Calculated properties

CaGa2S4 (calcium gallium sulfide) in Fddd, Mg dopant on a Ga site, 32h position, fractional coordinates 0.09, 0.3, 0.25, optimal growth conditions for forming this defect by r2SCAN with HSE06 band edges (remark: further charges may be stable) → formation energy with Fermi level at valence band top (charge 0) 1.58 eV, formation energy with Fermi level at valence band top (charge -1) 2.23 eV
wurtzite-derived Mg2SbN3 in Cmc21, Mg vacancy, in equilibrium with the phases into which the crystal would decompose by r2SCAN with HSE06 band edges (remark: further charges may be stable) → formation energy with Fermi level at valence band top (charge +4) 2.54 eV, formation energy with Fermi level at valence band top (charge +3) 2.36 eV, formation energy with Fermi level at valence band top (charge +2) 2.33 eV, formation energy with Fermi level at valence band top (charge +1) 3.46 eV, formation energy with Fermi level at valence band top (charge 0) 3.89 eV, formation energy with Fermi level at valence band top (charge -2) 8.81 eV
Cu3Ga3Te4Se2 in C2, Co on Cu's site, site 4c at 0.13 0.51 0.38, in the growth that favours it most by r2SCAN+rVV10 with HSE06 band edges (remark: further charges may be stable) → formation energy with Fermi level at valence band top (charge +1) 0.00 eV, formation energy with Fermi level at valence band top (charge 0) 0.43 eV, formation energy with Fermi level at valence band top (charge -1) 2.10 eV, formation energy with Fermi level at valence band top (charge -2) 4.01 eV
C6H4N4O3Zn in P2_1/c, Cl dopant on an O site, Wyckoff position 4e at (0.29, 0.55, 0.7), chemical potentials fixed by the host's decomposition products by r2SCAN+rVV10 with HSE06 band edges → formation energy with Fermi level at valence band top (charge -1) 2.82 eV
HgGa4Sb4Te in R3m, Hg vacancy, in the growth that favours it most by r2SCAN+rVV10 with HSE06 band edges → formation energy with Fermi level at valence band top (charge 0) 1.07 eV, formation energy with Fermi level at valence band top (charge -1) 1.09 eV, formation energy with Fermi level at valence band top (charge -2) 1.17 eV
Ba3Zr2O7 in I4/mmm, Ba vacancy, 4e position (0, 0, 0.19), grown under conditions most conducive to this defect by r2SCAN with HSE06 band edges → formation energy with Fermi level at valence band top (charge +3) 2.28 eV, formation energy with Fermi level at valence band top (charge 0) 4.45 eV, formation energy with Fermi level at valence band top (charge -1) 4.61 eV, formation energy with Fermi level at valence band top (charge -2) 5.64 eV
Cu2Al2TeSe3 in C2, N dopant on a Se site, 2b site (0, 0.76, 0.5), under growth conditions most favorable to the defect by r2SCAN with HSE06 band edges → formation energy with Fermi level at valence band top (charge 0) 2.90 eV, formation energy with Fermi level at valence band top (charge -1) 2.98 eV
Ba3Sn2O7 in I4/mmm, antisite Sn on the Ba sublattice, 4e position (0, 0, 0.19), grown under conditions most conducive to this defect by r2SCAN with HSE06 band edges (remark: further charges may be stable) → formation energy with Fermi level at valence band top (charge +2) -2.27 eV, formation energy with Fermi level at valence band top (charge 0) 1.76 eV
RuAsP in Pmn2_1, S dopant on a P site, growth conditions most conducive to defect formation by r2SCAN with HSE06 band edges (remark: further charges may be stable) → formation energy with Fermi level at valence band top (charge +1) -0.33 eV
Nb3Sb2Te5 in I-43m, Br dopant on a Te site, position 12d, fractional coordinates 0.25, 0.5, 0, growth limit with the lowest E_form for this defect by r2SCAN with HSE06 band edges → formation energy with Fermi level at valence band top (charge +1) 0.47 eV, formation energy with Fermi level at valence band top (charge 0) 1.65 eV
Sr2MgH6 in P-3m1, Sc dopant on a Mg site, host decomposition products as atomic reservoirs by r2SCAN with HSE06 band edges (remark: further charges may be stable) → formation energy with Fermi level at valence band top (charge +1) -1.74 eV, formation energy with Fermi level at valence band top (charge -1) 5.07 eV
SrCaNF in R3m, Nd dopant on a Ca site, growth conditions most conducive to defect formation by r2SCAN with HSE06 band edges → formation energy with Fermi level at valence band top (charge +1) -1.57 eV, formation energy with Fermi level at valence band top (charge 0) 1.06 eV, formation energy with Fermi level at valence band top (charge -1) 4.14 eV, formation energy with Fermi level at valence band top (charge -2) 7.45 eV